According to r²SCAN, Rh4SnSb3 (space group Pm) has an E_hull of 0.0 meV/atom, an E_coh of 4.63 eV per atom, a density of states at the Fermi level of 0.42 per eV per atom, an unenhanced Sommerfeld coefficient γ of 7.92 mJ/(mol K²), a mass per unit volume of 10.04 g/cc and a formation enthalpy with spin-orbit coupling of -0.541 eV per atom.
According to r²SCAN, SnRh2Sc (space group P4/mmm, #123) has an E_hull of 63 meV/atom, an E_coh of 5.42 eV per atom, a density of states at the Fermi level of 0.43 per eV per atom, an unenhanced Sommerfeld coefficient γ of 4.08 mJ/(mol K²), a mass per unit volume of 9.30 g/cc and a formation enthalpy with spin-orbit coupling of -0.874 eV per atom.
At the r²SCAN level, Cu2PdRhSc4 (space group R-3m, #166) shows an E_hull of 8 meV/atom, an E_coh of 4.80 eV per atom, a density of states at the Fermi level of 0.58 per eV per atom, an unenhanced Sommerfeld coefficient γ of 10.96 mJ/(mol K²) and a mass per unit volume of 6.25 g/cc.
At the PET-OMAD-S (machine-learned potential) level, B1 yttrium phosphide (YP) shows an orientation-averaged linear thermal expansion coefficient αL(300 K) of 10.49 ppm/°C, a Grüneisen γ(300 K) of 1.684, a heat capacity at 300 K under constant pressure of 46.42 J/(mol K) and a S_298.15 of 56.40 J/(mol K).
At the r2SCAN, quasi-harmonic to first order, at constant pressure, with the electrons' part, if any level, ZrSc2N3 (space group Immm, #71) shows a heat capacity at constant pressure at 300 K (r2SCAN) of 116.4 J/(mol K).
According to r²SCAN, Ir5Co4 (space group Immm, #71) has an E_hull of 71 meV/atom, an E_coh of 5.99 eV per atom, a density of states at the Fermi level of 1.04 per eV per atom, an unenhanced Sommerfeld coefficient γ of 22.05 mJ/(mol K²), a mass per unit volume of 17.15 g/cc and a formation enthalpy with spin-orbit coupling of 0.060 eV per atom.
At the r²SCAN level, Cu8Sb (space group I4/mmm) shows an E_hull of 63 meV/atom, an E_coh of 3.68 eV per atom, a density of states at the Fermi level of 0.31 per eV per atom, an unenhanced Sommerfeld coefficient γ of 6.66 mJ/(mol K²), a mass per unit volume of 9.16 g/cc and a formation enthalpy with spin-orbit coupling of 0.064 eV per atom.
At the r²SCAN level, NbNiCuIn (space group F-43m) shows an E_hull of 92 meV/atom, an E_coh of 4.43 eV per atom, a density of states at the Fermi level of 0.54 per eV per atom, an unenhanced Sommerfeld coefficient γ of 5.12 mJ/(mol K²) and a mass per unit volume of 9.22 g/cc.
According to harmonic phonons (r2SCAN+U, with PBEsol+U's Born charges), USr2NaF8 (space group I4/mmm, #139) has a r2SCAN+U vibrational entropy S_vib at 298 K of 340 J/(mol K), a phonon heat capacity at 298 K in the harmonic approximation (r2SCAN+U) of 271 J/(mol K), a lowest vibrational frequency among modes that double the unit cell (r2SCAN with Hubbard U, negative for an unstable mode) of 52 cm⁻¹, a r2SCAN+U top-to-bottom frequency ratio of the first phonon gap (1 if gapless) of 1, a max. phonon frequency at q = 0 (r2SCAN+U, without NAC) of 414 cm⁻¹ and a r2SCAN+U most negative phonon frequency (0 if no imaginary modes) of 0 cm⁻¹.
According to r²SCAN, Ba4NaB3N6 (space group Im-3m, #229) has a phonon entropy at 50 K of 46 J/(mol K), a phonon entropy at 100 K of 130 J/(mol K), a phonon entropy at 200 K of 269 J/(mol K), a phonon entropy at 298 K of 368 J/(mol K), a phonon entropy at 600 K of 570 J/(mol K) and a phonon entropy at 1000 K of 735 J/(mol K).
According to r2SCAN+rVV10, wurtzite CuI (space group P63mc) has a phonon entropy at 50 K of 17.4 J/(mol K), a phonon entropy at 100 K of 40.4 J/(mol K), a phonon entropy at 200 K of 71.2 J/(mol K), a phonon entropy at 298 K of 90.4 J/(mol K), a phonon entropy at 600 K of 124.8 J/(mol K) and a phonon entropy at 1000 K of 150.2 J/(mol K). Experiment gives CuI (zincblende, F-43m) a standard entropy of 96.6 J/(mol K).
According to r²SCAN, Ir2YGe4 (space group Pnma, #62) has an E_hull of 10 meV/atom, an E_coh of 5.45 eV per atom, a density of states at the Fermi level of 0.27 per eV per atom, an unenhanced Sommerfeld coefficient γ of 4.41 mJ/(mol K²), a mass per unit volume of 10.52 g/cc and a formation enthalpy with spin-orbit coupling of -0.597 eV per atom.
According to r2SCAN+rVV10, harmonic, at constant volume, OsTeSe (space group P2_13, #198) (element: Te) has a constant-volume heat capacity at 298 K (r2SCAN, harmonic approximation) of 69.9 J/(mol K).
According to r²SCAN, BaPt2In (space group R-3m) has an E_hull of 27 meV/atom, an E_coh of 4.74 eV per atom, a density of states at the Fermi level of 0.37 per eV per atom, an unenhanced Sommerfeld coefficient γ of 3.52 mJ/(mol K²), a mass per unit volume of 10.29 g/cc and a formation enthalpy with spin-orbit coupling of -0.749 eV per atom.
At the r²SCAN level, RhBaP (space group Cmce, #64) shows an E_hull of 0.0 meV/atom, an E_coh of 4.75 eV per atom, a density of states at the Fermi level of 0.79 per eV per atom, an unenhanced Sommerfeld coefficient γ of 5.61 mJ/(mol K²) and a mass per unit volume of 6.10 g/cc.
According to r²SCAN, Al3AgCu4 (space group Pmma, #51) has an E_hull of 45 meV/atom, an E_coh of 3.81 eV per atom, a density of states at the Fermi level of 0.22 per eV per atom, an unenhanced Sommerfeld coefficient γ of 4.16 mJ/(mol K²) and a mass per unit volume of 6.92 g/cc.
At the PBEsol+DMFT level, NiRh2Al3 (space group P-3m1) shows a coefficient of the T-linear term in the electronic heat capacity of 10.482 mJ/(mol K²).
According to r2SCAN+U, A-site-ordered perovskite Co2LaBaO6 has an E_hull of 69 meV/atom, a density of states at the Fermi level of 0.16 per eV per atom, an unenhanced Sommerfeld coefficient γ of 3.7 mJ/(mol K²) and a mass per unit volume of 6.80 g/cc.
At the r²SCAN level, Zn2SeO3F2 (space group Pnma, #62) shows a phonon entropy at 50 K of 12.0 J/(mol K), a phonon entropy at 100 K of 47.2 J/(mol K), a phonon entropy at 200 K of 121.6 J/(mol K), a phonon entropy at 298 K of 180.8 J/(mol K), a phonon entropy at 600 K of 304.0 J/(mol K) and a phonon entropy at 1000 K of 402.4 J/(mol K).
At the r²SCAN level, Cu2Ni (space group C2/m, #12) shows an E_hull of 43 meV/atom, an E_coh of 4.10 eV per atom, a density of states at the Fermi level of 0.53 per eV per atom, an unenhanced Sommerfeld coefficient γ of 3.72 mJ/(mol K²) and a mass per unit volume of 9.29 g/cc.
At the r²SCAN level, AgCaSb (space group P6_3mc, #186) shows a lowest zone-center optical phonon frequency (negative if imaginary) of 63.05 cm⁻¹, an orientation-averaged linear thermal expansion coefficient αL(300 K) of 22.80 ppm/°C, a linear thermal expansivity normal to the c-axis at 300 K of 7.666 ppm/°C, a linear thermal expansion coefficient parallel to the c axis at 300 K of 53.08 ppm/°C, a Grüneisen γ(300 K) of 2.224 and a heat capacity at 300 K under constant pressure of 75.90 J/(mol K).
At the r²SCAN level, Mg3Zn2As4 (space group C2/m) shows an E_hull of 113 meV/atom, an E_coh of 2.61 eV per atom, a density of states at the Fermi level of 0.16 per eV per atom, an unenhanced Sommerfeld coefficient γ of 3.33 mJ/(mol K²) and a mass per unit volume of 4.66 g/cc.
According to r²SCAN, AuPd14Mn (space group P4/mmm, #123) has an E_hull of 4 meV/atom, an E_coh of 4.11 eV per atom, a density of states at the Fermi level of 1.11 per eV per atom, an unenhanced Sommerfeld coefficient γ of 42.1 mJ/(mol K²), a mass per unit volume of 11.97 g/cc and a formation enthalpy with spin-orbit coupling of -0.111 eV per atom.
At the r²SCAN level, TcYb2H6 (space group Fm-3m, #225) shows an E_hull of 0.0 meV/atom, an E_coh of 3.35 eV per atom, a density of states at the Fermi level of 1.20 per eV per atom, an unenhanced Sommerfeld coefficient γ of 25.38 mJ/(mol K²), a mass per unit volume of 8.39 g/cc and a formation enthalpy with spin-orbit coupling of -0.667 eV per atom.
At the r²SCAN level, YPSe (space group Pnma, #62) shows an E_hull of 28 meV/atom, an E_coh of 4.97 eV per atom, a density of states at the Fermi level of 0.007 per eV per atom, an unenhanced Sommerfeld coefficient γ of 0.048 mJ/(mol K²) and a mass per unit volume of 5.16 g/cc.
At the r²SCAN level, AgMg11Ba (space group C2/m, #12) shows an E_hull of 17 meV/atom, an E_coh of 1.90 eV per atom, a density of states at the Fermi level of 0.45 per eV per atom, an unenhanced Sommerfeld coefficient γ of 13.9 mJ/(mol K²) and a mass per unit volume of 2.67 g/cc.
According to r²SCAN, SnIn8Ag2 (space group P-1, #2) has an E_coh of 2.55 eV per atom, a density of states at the Fermi level of 0.42 per eV per atom, an unenhanced Sommerfeld coefficient γ of 10.9 mJ/(mol K²), a mass per unit volume of 7.53 g/cc and a formation enthalpy with spin-orbit coupling of 0.014 eV per atom.
According to PBEsol+DMFT, the (001) face of CoS2Cl2 (space group C2/m, #12) (slab thickness = 13.9 Å) has a coefficient of the T-linear term in the electronic heat capacity of 18.520 mJ/(mol K²).
At the r²SCAN level, Al3IrBa (space group Imma, #74) shows an E_hull of 6 meV/atom, an E_coh of 4.63 eV per atom, a density of states at the Fermi level of 0.23 per eV per atom, an unenhanced Sommerfeld coefficient γ of 2.65 mJ/(mol K²), a mass per unit volume of 6.13 g/cc and a formation enthalpy with spin-orbit coupling of -0.637 eV per atom.
At the r²SCAN level, Sn4Na9 (space group P6_3/mmc, #194) shows an E_hull of 0.0 meV/atom, an E_coh of 2.00 eV per atom, a density of states at the Fermi level of 0.30 per eV per atom, an unenhanced Sommerfeld coefficient γ of 9.1 mJ/(mol K²), a mass per unit volume of 3.12 g/cc and a formation enthalpy with spin-orbit coupling of -0.249 eV per atom.
At the r²SCAN level, MnMgP (space group Pnma, #62) shows an E_hull of 65 meV/atom, an E_coh of 3.35 eV per atom, a density of states at the Fermi level of 0.32 per eV per atom, an unenhanced Sommerfeld coefficient γ of 2.25 mJ/(mol K²) and a mass per unit volume of 3.99 g/cc.
At the r2SCAN+rVV10 level, Bi3Pd4MgSr2 (space group P-4m2, #115) shows an E_hull of 51 meV/atom, an E_coh of 3.77 eV per atom, a density of states at the Fermi level of 0.44 per eV per atom, an unenhanced Sommerfeld coefficient γ of 10.3 mJ/(mol K²), a mass per unit volume of 8.62 g/cc and a formation enthalpy with spin-orbit coupling of -0.621 eV per atom.